Calculated properties

r2SCAN+rVV10 predicts that orthorhombic Ba<sub>2</sub>CaSe<sub>3</sub> (space group Fddd, No. 70) has a conduction-band density-of-states effective mass of 0.99 mₑ, a N<sub>C</sub> (300 K) of 2.5e+19 per cm³, a gap to the next-higher conduction band of 0.00 eV, a m<sub>h</sub>* of 0.82 mₑ, a m*<sub>DOS</sub>,h of 1.4 mₑ and a hole effective density of states (Nv) at room temperature of 4.3e+19 per cm³. r2SCAN+rVV10 predicts that Ba2Ce3S8 (space group C2/m) has a conduction-band density-of-states effective mass of 33 mₑ, a N<sub>C</sub> (300 K) of 4.8e+21 per cm³, a gap to the next-higher conduction band of 0.00 eV, a m<sub>h</sub>* of 2.2 mₑ, a m*<sub>DOS</sub>,h of 3.5 mₑ and a hole effective density of states (Nv) at room temperature of 1.6e+20 per cm³. DFT (r2SCAN) predicts that monoclinic K<sub>2</sub>NiIO<sub>6</sub> (space group C2/m, No. 12) has a conduction-band density-of-states effective mass of 9.2 mₑ, a N<sub>C</sub> (300 K) of 7e+20 per cm³, a ΔE to next CB (same spin) of 0.81 eV, a m*<sub>DOS</sub>,h of 22 mₑ, a hole effective density of states (Nv) at room temperature of 2.7e+21 per cm³ and a spacing between the uppermost valence band and the next one of like spin of 0.42 eV. r2SCAN+U predicts that Tl3CeBr6 (space group P21/c) has a conduction-band density-of-states effective mass of 24 mₑ, a N<sub>C</sub> (300 K) of 2.9e+21 per cm³, a ΔE to next CB (same spin) of 0.00 eV, an opposite-spin CB edge relative to the overall CB minimum of 0.81 eV, a m*<sub>DOS</sub>,h of 21 mₑ and a hole effective density of states (Nv) at room temperature of 2.5e+21 per cm³. r2SCAN+rVV10 predicts that triclinic C<sub>18</sub>H<sub>10</sub>CuN<sub>4</sub>O<sub>4</sub> (space group P-1, No. 2) has a conduction-band density-of-states effective mass of 20 mₑ, a N<sub>C</sub> (300 K) of 2.2e+21 per cm³, a ΔE to next CB (same spin) of 0.51 eV, a m<sub>h</sub>* of 16 mₑ, an in-plane hole effective mass m*<sub>h</sub>,∥ of 11 mₑ and a m*<sub>DOS</sub>,h of 14 mₑ. r2SCAN+U+rVV10 gives trigonal BaV<sub>2</sub>Cl<sub>6</sub> (space group P-31m, No. 162) a conduction-band density-of-states effective mass of 7.1 mₑ, a N<sub>C</sub> (300 K) of 4.7e+20 per cm³, a ΔE to next CB (same spin) of 0.00 eV, an opposite-spin CB edge relative to the overall CB minimum of 0.55 eV, a m<sub>h</sub>* of 15 mₑ and a m*<sub>DOS</sub>,h of 16 mₑ. DFT (r2SCAN) gives monoclinic BaAl<sub>2</sub>Ge<sub>2</sub>O<sub>8</sub> (space group P2<sub>1</sub>/c, No. 14) a conduction-band density-of-states effective mass of 0.46 mₑ, a N<sub>C</sub> (300 K) of 7.7e+18 per cm³, a gap to the next-higher conduction band of 1.53 eV, a m<sub>h</sub>* of 18 mₑ, a m*<sub>DOS</sub>,h of 15 mₑ and a hole effective density of states (Nv) at room temperature of 1.5e+21 per cm³. DFT (r2SCAN) gives Li2TcO4 (space group I-42d) a conduction-band density-of-states effective mass of 1.3 mₑ, a N<sub>C</sub> (300 K) of 3.8e+19 per cm³, a ΔE to next CB (same spin) of 0.49 eV, an opposite-spin CB edge relative to the overall CB minimum of 0.43 eV, a m<sub>h</sub>* of 7.2 mₑ and a m*<sub>DOS</sub>,h of 5.1 mₑ. r2SCAN+U gives SrFe(TeO3)2 (space group C2/c) a conduction-band density-of-states effective mass of 7.6 mₑ, a N<sub>C</sub> (300 K) of 5.2e+20 per cm³, a ΔE to next CB (same spin) of 0.01 eV, a m<sub>h</sub>* of 38 mₑ, a m*<sub>DOS</sub>,h of 16 mₑ and a hole effective density of states (Nv) at room temperature of 1.6e+21 per cm³. DFT (r2SCAN) predicts that Sc3RhS6 (space group R-3) has a conduction-band density-of-states effective mass of 2.5 mₑ, a N<sub>C</sub> (300 K) of 9.6e+19 per cm³, a gap to the next-higher conduction band of 0.26 eV, a m<sub>h</sub>* of 1.1 mₑ, a m*<sub>DOS</sub>,h of 1.7 mₑ and a hole effective density of states (Nv) at room temperature of 5.6e+19 per cm³. r2SCAN+U+rVV10 gives rhombohedral Rb<sub>3</sub>CrCl<sub>6</sub> (space group R-3c, No. 167) a conduction-band density-of-states effective mass of 8.3 mₑ, a N<sub>C</sub> (300 K) of 6e+20 per cm³, a ΔE to next CB (same spin) of 0.00 eV, an opposite-spin CB edge relative to the overall CB minimum of 1.31 eV, a m<sub>h</sub>* of 10 mₑ and a m*<sub>DOS</sub>,h of 9.0 mₑ. DFT (r2SCAN) predicts that monoclinic TeO<sub>2</sub> (space group C2, No. 5) has a conduction-band density-of-states effective mass of 2.1 mₑ, a N<sub>C</sub> (300 K) of 7.6e+19 per cm³, a gap to the next-higher conduction band of 0.97 eV, a m<sub>h</sub>* of 1.6 mₑ, a m*<sub>DOS</sub>,h of 2.3 mₑ and a hole effective density of states (Nv) at room temperature of 8.5e+19 per cm³. r2SCAN+U predicts that monoclinic Na<sub>4</sub>Ni<sub>5</sub>(PO<sub>4</sub>)<sub>2</sub>(P<sub>2</sub>O<sub>7</sub>)<sub>2</sub> (space group P2<sub>1</sub>/c, No. 14) has a conduction-band density-of-states effective mass of 14 mₑ, a N<sub>C</sub> (300 K) of 1.4e+21 per cm³, a ΔE to next CB (same spin) of 0.00 eV, an opposite-spin CB edge relative to the overall CB minimum of 0.00 eV, a m<sub>h</sub>* of 6.6 mₑ and a m*<sub>DOS</sub>,h of 3.7 mₑ. r2SCAN+rVV10 gives rhombohedral Ra<sub>4</sub>CaS<sub>5</sub> (space group R-3m, No. 166) a conduction-band density-of-states effective mass of 1.1 mₑ, a N<sub>C</sub> (300 K) of 2.9e+19 per cm³, a gap to the next-higher conduction band of 0.36 eV, a m<sub>h</sub>* of 2.7 mₑ, a m*<sub>DOS</sub>,h of 3.1 mₑ and a hole effective density of states (Nv) at room temperature of 1.4e+20 per cm³. r2SCAN+rVV10 gives monoclinic NaTlPb<sub>2</sub>Cl<sub>8</sub> (space group P2/m, No. 10) a conduction-band density-of-states effective mass of 3.2 mₑ, a N<sub>C</sub> (300 K) of 1.4e+20 per cm³, a gap to the next-higher conduction band of 2.42 eV, a m<sub>h</sub>* of 1.1 mₑ, a m*<sub>DOS</sub>,h of 1.4 mₑ and a hole effective density of states (Nv) at room temperature of 4e+19 per cm³. r2SCAN+rVV10 gives orthorhombic LiNpSbS<sub>4</sub> (space group Imma, No. 74) a conduction-band density-of-states effective mass of 8.5 mₑ, a N<sub>C</sub> (300 K) of 6.3e+20 per cm³, a ΔE to next CB (same spin) of 0.00 eV, a m<sub>h</sub>* of 0.61 mₑ, a m*<sub>DOS</sub>,h of 0.62 mₑ and a hole effective density of states (Nv) at room temperature of 1.2e+19 per cm³. DFT (r2SCAN) predicts that tetragonal PtRhSnO<sub>6</sub> (space group P4<sub>2</sub>nm, No. 102) has a conduction-band density-of-states effective mass of 13 mₑ, a N<sub>C</sub> (300 K) of 1.2e+21 per cm³, a ΔE to next CB (same spin) of 0.00 eV, a m<sub>h</sub>* of 6.7 mₑ, a m*<sub>DOS</sub>,h of 11 mₑ and a hole effective density of states (Nv) at room temperature of 9.2e+20 per cm³. DFT (r2SCAN) gives monoclinic Ba<sub>3</sub>B<sub>10</sub>O<sub>17</sub>Br<sub>2</sub> (space group C2/c, No. 15) a conduction-band density-of-states effective mass of 0.58 mₑ, a N<sub>C</sub> (300 K) of 1.1e+19 per cm³, a gap to the next-higher conduction band of 0.06 eV, a m<sub>h</sub>* of 12 mₑ, a m*<sub>DOS</sub>,h of 7.8 mₑ and a hole effective density of states (Nv) at room temperature of 5.4e+20 per cm³. DFT (r2SCAN) gives hexagonal AuAlS<sub>2</sub> (space group P6<sub>3</sub>/mmc, No. 194) a conduction-band density-of-states effective mass of 0.66 mₑ, a N<sub>C</sub> (300 K) of 1.3e+19 per cm³, a gap to the next-higher conduction band of 0.87 eV, a m<sub>h</sub>* of 0.72 mₑ, a m*<sub>DOS</sub>,h of 2.8 mₑ and a hole effective density of states (Nv) at room temperature of 1.2e+20 per cm³. r2SCAN+rVV10 gives beta-GaS (space group P63/mmc) a conduction-band density-of-states effective mass of 2.4 mₑ, a N<sub>C</sub> (300 K) of 9.2e+19 per cm³, a gap to the next-higher conduction band of 0.00 eV, a m<sub>h</sub>* of 0.53 mₑ, a m*<sub>DOS</sub>,h of 1.1 mₑ and a hole effective density of states (Nv) at room temperature of 3.1e+19 per cm³. r2SCAN+U gives monoclinic Na<sub>3</sub>Ni(AsO<sub>4</sub>)(CO<sub>3</sub>) (space group P2<sub>1</sub>/m, No. 11) a conduction-band density-of-states effective mass of 1.6 mₑ, a N<sub>C</sub> (300 K) of 5.2e+19 per cm³, a ΔE to next CB (same spin) of 0.02 eV, a m<sub>h</sub>* of 18 mₑ, a m*<sub>DOS</sub>,h of 8.5 mₑ and a hole effective density of states (Nv) at room temperature of 6.2e+20 per cm³. r2SCAN+rVV10 gives rhombohedral SrAg<sub>2</sub>PbBr<sub>6</sub> (space group R-3, No. 148) a conduction-band density-of-states effective mass of 1.3 mₑ, a N<sub>C</sub> (300 K) of 3.6e+19 per cm³, a gap to the next-higher conduction band of 0.49 eV, a m<sub>h</sub>* of 2.6 mₑ, a m*<sub>DOS</sub>,h of 8.4 mₑ and a hole effective density of states (Nv) at room temperature of 6.1e+20 per cm³. DFT (r2SCAN) gives orthorhombic LiGdCu<sub>2</sub>F<sub>8</sub> (space group I222, No. 23) a conduction-band density-of-states effective mass of 7.9 mₑ, a N<sub>C</sub> (300 K) of 5.5e+20 per cm³, a ΔE to next CB (same spin) of 0.01 eV, an opposite-spin CB edge relative to the overall CB minimum of 2.71 eV, a m<sub>h</sub>* of 21 mₑ and a m*<sub>DOS</sub>,h of 9.7 mₑ. DFT (r2SCAN) predicts that monoclinic PdAu<sub>2</sub>F<sub>8</sub> (space group P2<sub>1</sub>/c, No. 14) has a conduction-band density-of-states effective mass of 9.6 mₑ, a N<sub>C</sub> (300 K) of 7.4e+20 per cm³, a ΔE to next CB (same spin) of 0.06 eV, a m*<sub>DOS</sub>,h of 17 mₑ, a hole effective density of states (Nv) at room temperature of 1.8e+21 per cm³ and a spacing between the uppermost valence band and the next one of like spin of 0.09 eV. r2SCAN+U gives SrMgFe(PO4)2 (space group P-1) a conduction-band density-of-states effective mass of 18 mₑ, a N<sub>C</sub> (300 K) of 2e+21 per cm³, a ΔE to next CB (same spin) of 0.00 eV, a m*<sub>DOS</sub>,h of 23 mₑ, a hole effective density of states (Nv) at room temperature of 2.7e+21 per cm³ and a spacing between the uppermost valence band and the next one of like spin of 0.31 eV. DFT (r2SCAN) predicts that CuCd2TeO6 (space group C2/m) has a conduction-band density-of-states effective mass of 0.71 mₑ, a N<sub>C</sub> (300 K) of 1.5e+19 per cm³, a ΔE to next CB (same spin) of 0.20 eV, a m<sub>h</sub>* of 2.6 mₑ, a m*<sub>DOS</sub>,h of 4.2 mₑ and a hole effective density of states (Nv) at room temperature of 2.2e+20 per cm³. DFT (r2SCAN) predicts that orthorhombic Sr<sub>2</sub>LaNbN<sub>4</sub> (space group Pmn2<sub>1</sub>, No. 31) has a conduction-band density-of-states effective mass of 1.0 mₑ, a N<sub>C</sub> (300 K) of 2.5e+19 per cm³, a gap to the next-higher conduction band of 0.25 eV, a m<sub>h</sub>* of 2.4 mₑ, a m*<sub>DOS</sub>,h of 3.5 mₑ and a hole effective density of states (Nv) at room temperature of 1.6e+20 per cm³. DFT (r2SCAN) predicts that rhombohedral Cs<sub>2</sub>CeTe<sub>3</sub>O<sub>12</sub> (space group R-3m, No. 166) has a conduction-band density-of-states effective mass of 1.7 mₑ, a N<sub>C</sub> (300 K) of 5.7e+19 per cm³, a gap to the next-higher conduction band of 0.16 eV, a m<sub>h</sub>* of 2.3 mₑ, a m*<sub>DOS</sub>,h of 6.2 mₑ and a hole effective density of states (Nv) at room temperature of 3.8e+20 per cm³. r2SCAN+rVV10 gives monoclinic Tl<sub>3</sub>CmS<sub>3</sub> (space group P2<sub>1</sub>/m, No. 11) a conduction-band density-of-states effective mass of 0.56 mₑ, a N<sub>C</sub> (300 K) of 1e+19 per cm³, a ΔE to next CB (same spin) of 0.00 eV, a m<sub>h</sub>* of 0.56 mₑ, a m*<sub>DOS</sub>,h of 1.1 mₑ and a hole effective density of states (Nv) at room temperature of 3.1e+19 per cm³. r2SCAN+U+rVV10 predicts that monoclinic CdFe<sub>2</sub>Br<sub>8</sub> (space group C2/m, No. 12) has a conduction-band density-of-states effective mass of 14 mₑ, a N<sub>C</sub> (300 K) of 1.3e+21 per cm³, a ΔE to next CB (same spin) of 0.00 eV, a m<sub>h</sub>* of 3.7 mₑ, a m*<sub>DOS</sub>,h of 3.9 mₑ and a hole effective density of states (Nv) at room temperature of 2e+20 per cm³. DFT (r2SCAN) predicts that cubic WFeSn (space group F-43m, No. 216) has a conduction-band density-of-states effective mass of 0.48 mₑ, a N<sub>C</sub> (300 K) of 8.5e+18 per cm³, a gap to the next-higher conduction band of 0.83 eV, a m<sub>h</sub>* of 1.0 mₑ, a m*<sub>DOS</sub>,h of 4.6 mₑ and a hole effective density of states (Nv) at room temperature of 2.5e+20 per cm³. DFT (r2SCAN) gives trigonal InGaSiF<sub>6</sub> (space group P3m1, No. 156) a conduction-band density-of-states effective mass of 4.0 mₑ, a N<sub>C</sub> (300 K) of 2e+20 per cm³, a gap to the next-higher conduction band of 0.30 eV, a m<sub>h</sub>* of 5.4 mₑ, a m*<sub>DOS</sub>,h of 7.4 mₑ and a hole effective density of states (Nv) at room temperature of 5e+20 per cm³.